Q: What does MACE-MPA-0 (machine-learned potential) give for BaHgZn2Ga (space group Imm2, orthorhombic) (under 2 GPa pressure)?
A: The lowest optical phonon at the zone centre (negative if imaginary) is 44.67 cm⁻¹.

Task: estimate the HSE06 result for TaNbCo6Al4 (space group I4/mmm, tetragonal) (biaxial ε_∥ = -2.25%, (001) plane).
Answer: lowest optical phonon at the zone centre (negative if imaginary) 96.04 cm⁻¹

Task: estimate the HSE06 result for Mg2Zn2SSe3 (space group P3m1, trigonal).
Answer: lowest optical phonon at the zone centre (negative if imaginary) 43.38 cm⁻¹

Task: estimate the PBEsol result for Hf2CO (space group P4/nmm, tetragonal).
Answer: lowest optical phonon at the zone centre (negative if imaginary) 77.00 cm⁻¹

Task: estimate the r2SCAN+D3(BJ) result for TiSnPtS6 (space group R3, rhombohedral).
Answer: lowest optical phonon at the zone centre (negative if imaginary) -32.14 cm⁻¹

Task: estimate the r²SCAN result for LaYRu2Co2B4 (space group C222, orthorhombic) (+0.75% uniaxial deformation along [100]).
Answer: lowest optical phonon at the zone centre (negative if imaginary) 108.8 cm⁻¹

Q: What does PBEsol give for Ca2AlBiO6 (space group R3, rhombohedral)?
A: The lowest optical phonon at the zone centre (negative if imaginary) is 176.4 cm⁻¹, the mean electronic relative permittivity is 4.422, the long-wavelength refractive index (mean over directions) is 2.103 and the birefringence (extraordinary less ordinary index) is -0.187.

Task: estimate the HSE06 result for Li3VO4 (lithium orthovanadate) (space group I-42m, tetragonal).
Answer: lowest optical phonon at the zone centre (negative if imaginary) 248.4 cm⁻¹

Task: estimate the r²SCAN result for NaCdIrH6 (space group F-43m, cubic) (under 5 GPa pressure).
Answer: lowest optical phonon at the zone centre (negative if imaginary) 91.19 cm⁻¹

Task: estimate the SevenNet-l3i5 (machine-learned potential) result for La2AgIn3 (space group Cm, monoclinic).
Answer: lowest optical phonon at the zone centre (negative if imaginary) 40.67 cm⁻¹

Task: estimate the r²SCAN result for Cd3Pt4In (space group I4/mmm).
Answer: lowest optical phonon at the zone centre (negative if imaginary) 66.76 cm⁻¹

Q: What does MACE-MPA-0+D3(BJ) (machine-learned potential) give for Ta3NbCo4Ge4 (space group P-43m, cubic) (+1% strain along the [110] axis, no transverse cell relaxation)?
A: The lowest optical phonon at the zone centre (negative if imaginary) is 100.3 cm⁻¹.

Task: estimate the HSE06+D3 result for F (fluorine) (space group R-3m, rhombohedral).
Answer: lowest optical phonon at the zone centre (negative if imaginary) 25.63 cm⁻¹

Q: What does r²SCAN give for Y2CN2O2 (space group P-3m1, trigonal) (under +4.5% shear between [11-20] and [1-100])?
A: The lowest optical phonon at the zone centre (negative if imaginary) is 119.8 cm⁻¹, the mean electronic relative permittivity is 3.801 and the long-wavelength refractive index (mean over directions) is 1.950.

Q: What does PBEsol give for Zr2Fe2Cu (space group C2/c, monoclinic)?
A: The lowest optical phonon at the zone centre (negative if imaginary) is 90.09 cm⁻¹.

Task: estimate the PBEsol result for ordered Cd0.4Zn0.6Te (space group R3m, rhombohedral).
Answer: lowest optical phonon at the zone centre (negative if imaginary) 23.09 cm⁻¹